LDA gives TiFe2In (space group P4/mmm) a net moment per formula unit of 0.94 μB.
r²SCAN+rVV10 predicts that Bi1 Ge12 Sc3 Se18 (space group R$\bar{3}$, no. 148) has a total magnetic moment of 0.00 μB per formula unit.